Calculated properties

## Ta4IrAg3 [Pmmm]
HSE06 results
unit cell volume (8 atoms): 134.7 Å³

## InB7N8 [Amm2]
rev-vdW-DF2 results
unit cell volume (Z = 2): 311.9 Å³
volume per atom: 9.746 Å³

## HfTiCrSi2 [Cmmm]
PBEsol results
unit cell volume (Z = 4): 295.1 Å³

## BaSrCuAsO [Cm]
r²SCAN results
unit cell volume (Z = 8): 915.8 Å³
volume per atom: 22.89 Å³

## MgZnAl [F-43m]
PET-OMAD-S (machine-learned potential) results
unit cell volume (12 atoms): 228.5 Å³

## ZrAlNi6 [P4/mmm]
PBEsol results
unit cell volume: 94.11 Å³
number of atoms in the cell: 8

## AgAsO2 [P21]
r²SCAN results
unit cell volume: 118.2 Å³
number of formula units Z: 2

## t-zirconium dioxide
WC results
unit cell volume: 66.90 Å³
number of formula units Z: 2
volume per atom: 11.15 Å³

## NaLa3Te4 [P63/mmc]
r2SCAN+rVV10 results
unit cell volume (16 atoms): 549.6 Å³

## chalcopyrite ZnGeSb2 [I-42d]
r²SCAN results
unit cell volume (Z = 4): 455.4 Å³

## V5Ge [Cmmm]
PBEsol results
unit cell volume (12 atoms): 156.5 Å³

## BaAu [Pm-3m]
PBEsol results
unit cell volume: 60.14 Å³
number of atoms in the cell: 2

## ScBN2 [R-3m]
HSE06 results
unit cell volume (hexagonal axes): 140.6 Å³
number of atoms in the cell: 12
volume per atom: 11.72 Å³

## TiMnFePt [F-43m]
r²SCAN results
remark: doubtful
unit cell volume (16 atoms): 224.9 Å³

## Ba3SeTe2 [Immm]
PET-MAD-S 1.6 (machine-learned potential) results
unit cell volume: 493.7 Å³
number of formula units Z: 2

## YTi3N4 [P63/mmc]
r²SCAN results
unit cell volume: 168.1 Å³
number of formula units Z: 2

## Na2Cu2CrTe4 [C2/m]
PBEsol results
unit cell volume: 423.4 Å³
number of formula units Z: 2

## dolomite calcium magnesium carbonate [R-3]
LAK results
unit cell volume (hexagonal axes, Z = 3): 320.1 Å³
volume per atom: 10.67 Å³

## BaTi(PO4)2 [P-3m1]
r²SCAN results
unit cell volume (Z = 1): 169.4 Å³

## Ta2Nb2Pt [Cm]
LDA results
unit cell volume (Z = 2): 166.6 Å³

## ScAsO4 (scandium arsenate) [P2/c]
r²SCAN results
unit cell volume (12 atoms): 123.6 Å³

## BaNbSbO6 [P312]
r²SCAN results
unit cell volume (Z = 1): 142.1 Å³

## Bi2MgCrO6 [P-1]
r2SCAN+U results
unit cell volume (Z = 1): 117.4 Å³
volume per atom: 11.74 Å³

## AgCuAl2Te4 [I-4]
PET-MAD-S 1.6 (machine-learned potential) results
unit cell volume: 464.7 Å³
number of atoms in the cell: 16

## Ag4In [Pnma]
r²SCAN results
unit cell volume: 362.0 Å³
number of atoms in the cell: 20

## PbAl2HfO6 [P4/mmm]
PET-OMat-S+D3(BJ) (machine-learned potential) results
unit cell volume: 101.7 Å³
number of atoms in the cell: 10

## HfZr3Co4Ni4In4 [P-43m]
SevenNet-l3i5 (machine-learned potential) results
unit cell volume: 252.1 Å³
number of formula units Z: 1
volume per atom: 15.75 Å³

## Hf2TiSi4SbSe [Amm2]
r²SCAN results
unit cell volume: 623.9 Å³
number of formula units Z: 4

## SrP [C2/m]
HISS results
unit cell volume (Z = 8): 509.0 Å³

## walstromite (BaCa2Si3O9)
r²SCAN results
unit cell volume: 398.7 Å³
number of atoms in the cell: 30

## Ag2ZnIn [Cmmm]
r²SCAN results
unit cell volume (Z = 2): 143.3 Å³
volume per atom: 17.92 Å³

## zinc-blende Si0.5Ge0.5 [F-43m]
PBEsol results
unit cell volume: 173.7 Å³
number of atoms in the cell: 8